Simulation summary

Within r2SCAN meta-GGA, Ca$_4$Au$_3$ (R-3m) is found to have a rigidity modulus of 16.2 GPa, an E of 43.2 GPa, a negative ratio of transverse to axial strain of 0.33, a calculated density of 6.71 g cm⁻³, a hydrostatic bulk modulus of 42.4 GPa and a universal anisotropy index A^U of 0.26.
Electron transport in OsSbTe (P2$_1$/c) was studied in HSE06 + SOC, where its peak relaxation-time-normalized power factor at room temperature equals 8.4 ×10¹⁰ W/(m K² s), its peak relaxation-time-normalized power factor at 600 K equals 25 ×10¹⁰ W/(m K² s) and its peak relaxation-time-normalized power factor at 900 K equals 37 ×10¹⁰ W/(m K² s).
amorphous Ge44Ga20Se36 was studied in r²SCAN+rVV10 (remark: a learned potential made the glass; this method failed its lab check; its conductivities tend to be low), where its AF thermal conductivity at 100 K equals 0.229 W/m·K, its AF thermal conductivity at 150 K equals 0.252 W/m·K, its AF thermal conductivity at 200 K equals 0.262 W/m·K, its AF thermal conductivity at 250 K equals 0.268 W/m·K, its AF thermal conductivity at 400 K equals 0.274 W/m·K and its AF thermal conductivity at 500 K equals 0.275 W/m·K.
Within r2SCAN meta-GGA, Sr$_5$Cu$_2$O$_8$ (I4/mmm) is found to have a one-dimensional rms displacement of Sr atoms at 298 K of 0.087 angstrom, a one-dimensional rms displacement of Cu atoms at 298 K of 0.069 angstrom and a one-dimensional rms displacement of O atoms at 298 K of 0.085 angstrom.
Within r2SCAN meta-GGA, ScNi$_5$B$_2$ (Immm) is found to have a rigidity modulus of 96.0 GPa, an E of 250 GPa, a negative ratio of transverse to axial strain of 0.30, a calculated density of 7.18 g cm⁻³, a hydrostatic bulk modulus of 212 GPa and a universal anisotropy index A^U of 0.87.
Y$_2$MgPt$_3$Si$_4$ (P-4m2) was studied in r2SCAN meta-GGA, where its compression modulus equals 140 GPa.
LiMnO(PO4) (P-1) was studied in r²SCAN+U, where its average Li Bader charge equals 0.91 e, its average Mn Bader charge equals 2.10 e, its average P Bader charge equals 3.88 e and its average O Bader charge equals -1.38 e.
Within r2SCAN meta-GGA, the (110) surface of Fe$_3$Cd$_2$B (P4$_1$32) is found to have a workfunction of 4.33 eV.
Al on Hf's site in Hf3O3N2 (Cm) (site 2a at 0 0 0) was studied in HSE06 hybrid DFT (remark: further charges may be stable), where its acceptor ionization energy (0/-) equals 0.32 eV and its (0/-) acceptor level below the conduction band equals 4.11 eV.
Within r²SCAN+rVV10, KAgYBr5 (C2/c) is found to have an average K Bader charge of 0.87 e, an average Ag Bader charge of 0.50 e, an average Y Bader charge of 2.10 e and an average Br Bader charge of -0.69 e.
A complex of a C dopant on an O site and a Hf dopant on a Zr site in baddeleyite (zirconium dioxide) was studied in HSE06 hybrid DFT (remark: C_O–Hf_Zr(+6) may not be converged), where its (6+/4+) transition level above the valence band equals 2.51 eV and its (6+/4+) transition level below the conduction band equals 2.70 eV.
Ba2NiZnN (P4/mmm) was studied in r2SCAN meta-GGA, where its number of electrons in occupied 5p states per Ba atom equals 6.0, its barium 5p band centre (filled states only, Fermi level at zero) equals -13.85 eV, its number of electrons in occupied 3d states per Ni atom equals 8.6, its nickel 3d band centre (filled states only, Fermi level at zero) equals -2.30 eV, its number of electrons in occupied 3d states per Zn atom equals 10 and its zinc 3d band centre (filled states only, Fermi level at zero) equals -7.50 eV.
Within r2SCAN meta-GGA, Sr$_3$VN$_3$ (Cmcm) is found to have a volume per atom of 18.7 Å³/atom.
CuMnTeO6 (P42nm) (at 300 K) was studied in r²SCAN+U, where its median free path of the heat carriers equals 26 nm, its median phonon group velocity (heat-carrying modes) equals 3.2 km/s and its median lifetime of the phonons responsible for heat conduction equals 7.3 ps.
C$_{20}$H$_{28}$Br$_2$O$_4$ (P2$_1$/c) was studied in rVV10, where its unit-cell edge length b equals 13.87 angstrom, its c equals 11.19 angstrom, its calculated density equals 1.611 g cm⁻³, its mean nearest-neighbor separation equals 1.203 angstrom and its conventional unit cell angle β equals 110.6 deg.
NaNp$_5$S$_8$ (I-4) was studied in HSE06 hybrid DFT, where its calculated VBM–CBM gap equals 1.92 eV.
amorphous Si68H23N9 at 2.137 g/cm³ was studied in r²SCAN+rVV10 (remark: a learned potential made the glass), where its E equals 90.808 GPa, its mean coordination equals 3.872, its bond length (mean) equals 2.249 angstrom, its formation energy per atom equals 0.045 eV/atom and its pressure equals 0.168 GPa.
Within r2SCAN meta-GGA, Na3B5O8S (P21/c) is found to have a convex hull distance ΔE$_{hull}$ of 3 meV per atom, a cohesive energy per atom of 5.87 eV/atom and a calculated density of 2.41 g cm⁻³.
a Cu$_3$Sn(100) (Pmmn)/Nb$_2$GaC(0001) (P6$_3$/mmc) stack was studied in r²SCAN+rVV10, where its interfacial work of separation equals 3.81 J/m2, its shortest distance across the interface equals 2.59 angstrom and its work function of Cu$_3$Sn minus that of Nb$_2$GaC equals -0.03 eV.
Within r2SCAN meta-GGA, NaLiGd2F8 (Cmcm) is found to have an asymptotic Curie temperature of -0.74 K.
Sr2MgO2I2 (C2/m) was studied in RS-DDH, where its calculated VBM–CBM gap equals 5.26 eV.
BeP$_2$ (beryllium diphosphide) (C2/c) was studied in r²SCAN + SOC (remark: The undoped crystal's own electrons and holes change the coefficient by 10 μV/K or more up to 10¹⁸ per cm³ at 900 K, and the second set's often at heavier doping and lower temperature too. Those values hang on the gap, and on giving electrons and holes the same relaxation time. r2SCAN usually makes a gap too narrow. HSE06 gives these bands a gap of 1.53 eV), where its electrical conductivity per relaxation time σ/τ of the undoped material in its most conductive direction at 600 K equals 0.00041 ×10¹⁸ per Ω m s, its electrical conductivity per relaxation time σ/τ of the undoped material in its most conductive direction at 900 K equals 0.023 ×10¹⁸ per Ω m s, its second-largest eigenvalue of the σ/τ tensor at zero doping and 600 K equals 0.00041 ×10¹⁸ per Ω m s, its second-largest eigenvalue of the σ/τ tensor at zero doping and 900 K equals 0.023 ×10¹⁸ per Ω m s, its σ$_3$/τ (undoped, 600 K) equals 0.00039 ×10¹⁸ per Ω m s and its σ$_3$/τ (undoped, 900 K) equals 0.021 ×10¹⁸ per Ω m s.
A sheet of In4Se3S (P2/m) (1 layer) was studied in rVV10, where its cleavage energy equals 0.32 J/m2.
Within r2SCAN meta-GGA, Th(NO$_3$)$_2$(OH)$_2$·2H$_2$O (C2/c) is found to have a r2SCAN gap without SOC of 4.15 eV.